Computed values

- Sn8S3Se4Te (R3m): DFT (PBEsol) conventional cell volume (hexagonal axes) 1239 Å³, number of formula units Z 3, volume per atom 25.81 Å³